{"compound": "Zr2SiAs3", "space_group": "P-4m2", "method": "r2SCAN meta-GGA", "bulk modulus [GPa]": 120}
{"compound": "AlCu5Pt6", "space_group": "Cmmm", "method": "MACE-MPA-0 (machine-learned potential)", "bulk modulus [GPa]": 178}
{"compound": "InAuI4", "space_group": "I-4", "method": "r²SCAN+rVV10", "bulk modulus [GPa]": 14}
{"compound": "BaCo2As2O8", "space_group": "R-3", "method": "r²SCAN+U", "bulk modulus [GPa]": 67}
{"compound": "Si3As4", "space_group": "I-42m", "method": "r2SCAN meta-GGA", "bulk modulus [GPa]": 61}
{"compound": "Zn2RuSc2", "space_group": "I4/mmm", "method": "DFT (PBEsol)", "bulk modulus [GPa]": 105}
{"compound": "VRuAs", "space_group": "Pnma", "method": "DFT (PBEsol)", "bulk modulus [GPa]": 207}
{"compound": "YAgS2O8", "space_group": "P21/m", "method": "r2SCAN meta-GGA", "bulk modulus [GPa]": 47}
{"compound": "Mn2ScSi2", "space_group": "I4/mmm", "method": "r2SCAN meta-GGA", "bulk modulus [GPa]": 136}
{"compound": "La2GaAl7", "space_group": "P4mm", "method": "r2SCAN meta-GGA", "bulk modulus [GPa]": 74}
{"compound": "Ba2As2S5", "space_group": "Pca21", "method": "r²SCAN+rVV10", "bulk modulus [GPa]": 31}
{"compound": "Heusler InPd2Dy", "method": "r2SCAN meta-GGA", "bulk modulus [GPa]": 116}